Compound  Space group  Method  Volume per atom [Å3/atom]
Ca2Co3Pb  R-3m  DFT-PBEsol  17.6